Calculated properties

Within r²SCAN+rVV10, UScKSe5 in No. 63 is found to have a net magnetic moment of 0.00 μB/formula unit.

Within r2SCAN meta-GGA, ScMnMg3N4 in No. 119 is found to have a net magnetic moment of 0.00 μB/formula unit.

Within r2SCAN meta-GGA, Ni2MgLa2 in No. 127 is found to have a net magnetic moment of 0.00 μB/formula unit.

Ru2PrSi2 in No. 139 was studied in DFT (PBE) (remark: 4f moments left out), where its net magnetic moment equals 0.00 μB/formula unit.

Cu2BaAs2 in No. 129 was studied in r2SCAN meta-GGA, where its net magnetic moment equals 0.00 μB/formula unit.

Within DFT (PBE), AlIrY in No. 62 is found to have a net magnetic moment of 0.00 μB/formula unit.

VYO3 in No. 221 was studied in PBE+U (remark: not the ground state), where its net magnetic moment equals 2.0 μB/formula unit.

PdRhBaGe2 in No. 22 was studied in r2SCAN meta-GGA, where its net magnetic moment equals 0.00 μB/formula unit.

CO in No. 62 was studied in r²SCAN+rVV10, where its net magnetic moment equals 0.00 μB/formula unit.

Within r2SCAN meta-GGA, AuPtLa in No. 216 is found to have a net magnetic moment of 0.00 μB/formula unit.

Within r²SCAN+D4, (C4H8O2)(C2Cl2) in No. 12 is found to have a net magnetic moment of 0.00 μB/formula unit.

Pt2MgCs2Se4 in No. 69 was studied in HSEsol, where its net magnetic moment equals 0.00 μB/formula unit.